First-principles data

Crystal	Space group	System	Functional	Remark	Result
CaZnOSe	Cmc21	-	r2SCAN meta-GGA	-	K0 69 GPa
Sb2S3(100) [Pnma] on a CuGaTe2(103) [I-42d] substrate	-	-	r2SCAN+rVV10	-	separation work 0.26 J/m2; minimum atom–atom distance between film and substrate 2.21 Å; interfacial dipole -0.43 eV
PS2	C2/m	-	mTASK	-	theoretical Eg^dir 1.754 eV
wurtzite-derived MgGeN2	-	Bi replacing Mg (BiMg), 1/8 substitution	r2SCAN meta-GGA	-	total spin magnetic moment of the cell 1 Bohr magnetons; largest single-site spin moment (m_max) 0.191 Bohr magnetons
CaSiAs2	I-42d	-	r2SCAN meta-GGA	-	electric field gradient Vzz at As 13.2 ×10²¹ V/m²; EFG asymmetry parameter η at the As site 0.79; modulus of the arsenic nuclear quadrupole coupling e²Qq/h 99.0 MHz; highest pure quadrupole resonance frequency of arsenic 54.4 MHz
intermetallic HfCdMg2	P4/mmm	constrained to the TiCdMg2 lattice	HSE12+SOC	-	electronic DOS in a window of about ±0.2 eV centered on the Fermi energy 0.383 states/eV per atom; average Fermi velocity 6.801 10⁵ m/s
intermetallic Ir2HfGa	I4/mmm	-	r2SCAN meta-GGA	-	perceptual lightness L* 74; color coordinate a* 8; b* -3; CIELAB chroma 8
samarium nickel aluminum sulfide (Sm3NiAlS7)	P63	at 300 kelvin	r2SCAN meta-GGA	-	lattice thermal conductivity 1.8 W/(m·K); monoisotopic lattice thermal conductivity 1.8 W/(m·K); κL at 100 nm grain size 1.3 W/(m·K); phonon thermal diffusivity 1.0 mm²/s; isochoric heat capacity per unit volume 1.77 MJ/(m³ K); anharmonic linewidth/frequency (heat-capacity-weighted, %) 2.0
Sr2Cu(PO4)2	C2/m	-	r2SCAN meta-GGA	-	K0 74 GPa
2D heterostructure Ca(OH)2/PtSSe	-	-	r2SCAN+rVV10 with HSE06 band edges	this method failed a lab check: barrier for holes	VBM of the bottom layer relative to the top layer 0.196 eV
cesium rubidium manganese chloride (Cs2RbMn3Cl9)	R-3m	-	r2SCAN+U+rVV10	-	V/N 26.9 A^3/atom
intermetallic CaMgPdGa2	Imm2	-	r2SCAN meta-GGA	-	enthalpy of formation -0.57 eV per atom
Al5P3S3	Pmm2	hole-type charge carriers	HSE06 + SOC	-	Seebeck coefficient α for a doping density of 1e+18/cm³ at 600 K 685 μV K⁻¹; Seebeck coefficient α for a doping density of 1e+19/cm³ at 600 K 487 μV K⁻¹; Seebeck coefficient α for a doping density of 1e+20/cm³ at 600 K 288 μV K⁻¹; Seebeck coefficient α for a doping density of 1e+21/cm³ at 600 K 89 μV K⁻¹
neodymium nickel germanide (NdNi6Ge4)	P-6m2	-	r2SCAN meta-GGA	-	enthalpy of formation -0.45 eV per atom
gold silicide (Au2Si)	Fm-3m	-	r2SCAN+rVV10	-	electronic DOS in a window of about ±0.2 eV centered on the Fermi energy 0.345 states/eV per atom; average Fermi velocity 12.20 10⁵ m/s
phenakite-type Li2MoO4	-	-	HSEsol	-	Debye temperature 342 K
Ca2Au4ZnSi3	P-4m2	-	r2SCAN meta-GGA	-	N(EF) 0.37 per eV per atom
CdBe3S3Se	Pmm2	-	r2SCAN meta-GGA	-	lowest zone-centre optic mode frequency (negative when imaginary) 68.20 cm-1
intermetallic ScRu2RhGa4	R-3m	-	r2SCAN meta-GGA	-	absorption cross section per unit volume of a small sphere in water from 400 to 700 nm 14 μm²/μm³; absorption cross section per unit volume of a small sphere in water from 700 to 1350 nm 5.8 μm²/μm³
Cu(110) [Fm-3m] on a KTbS2(10-14) [R-3m] substrate, fit 2	-	-	r2SCAN+rVV10	this method failed a lab check: work of separation	separation work 0.940 J/m2
La4Co3MnO12	P-1	-	HSE06 hybrid DFT	In HSE06's run a moment on Co fell from 1.60 to 0.13 μB. In many like cases that we examined, a state that kept its moment lay lower in HSE06, so this gap may be a higher state's, and far off	theoretical energy band gap 1.14 eV
lithium aluminum iodide (LiAlI4)	I-4	-	HSE06 hybrid DFT	-	theoretical Eg (direct) 4.68 eV; theoretical band gap in the presence of spin-orbit coupling 4.28 eV; theoretical direct band gap with SOC 4.34 eV
copper indium aluminum telluride (Cu2InAlTe4)	I-4	Ni replacing Cu (NiCu)	the study of a defect (r2SCAN+rVV10, along one configuration coordinate)	-	Huang–Rhys parameter S of the defect center 7.6; acceptor emission bandwidth at RT 0.20 eV
Sr2ZnBiP	P21/m	Li on Zn's site	DD-RSH-CAM	-	(0/-) CTL above the VBM 0.00 eV; (0/-) CTL below the CBM 0.92 eV
intermetallic TiFe4Ga3	Pmmm	-	r2SCAN meta-GGA	-	logarithmic volume derivative of the magnetic moment 0.94; incompressibility K 128 GPa
gadolinium tantalum oxide (GdTa3O9)	P21/m	-	r2SCAN meta-GGA	-	K0 148 GPa
niobium vanadium ruthenium antimonide (NbVRu2Sb2)	Pm	-	r2SCAN meta-GGA	-	Sb 5s orbital occupancy per atom 1.5; antimony 5s band centre (filled states only, valence band top at zero) -10.13 eV; Sb 5p orbital occupancy per atom 3.4; antimony 5p band centre (filled states only, valence band top at zero) -3.64 eV
sodium silver copper fluoride (Na2AgCuF6)	P21/c	-	r2SCAN meta-GGA	-	magnetic moment per atom 0.00 Bohr magnetons per atom
intermetallic Ba3NiAu	C2/m	-	r2SCAN+rVV10	-	single-crystal elastic constant C11 22.7 GPa; single-crystal elastic constant C12 8.5 GPa; single-crystal elastic constant C13 11.1 GPa; single-crystal elastic constant C22 37.7 GPa; single-crystal elastic constant C23 8.5 GPa; single-crystal elastic constant C33 30.7 GPa
P63mc CuI(11-20) on Ia-3 Lu2O3(100)	-	-	r2SCAN+rVV10	-	separation work 1.01 J/m2; minimum atom–atom distance between film and substrate 1.85 Å; interfacial dipole 1.33 eV
titanium bismuth arsenide (Ti2BiAs)	R-3m	-	HSE06 hybrid DFT	-	electronic DOS in a window of about ±0.2 eV centered on the Fermi energy 0.456 states/eV per atom; average Fermi velocity 3.690 10⁵ m/s; arithmetic mean of the Voigt and Reuss shear moduli 53.71 GPa; Young's modulus E in the Hill approximation 137.6 GPa; stiffness matrix element C11 164.6 GPa; stiffness matrix element C12 69.83 GPa
CsAg2BrCl2	P21/m	-	r2SCAN+rVV10	-	effective mass of holes in the c direction 1.2 m0; hole effective mass along b 7.5 m0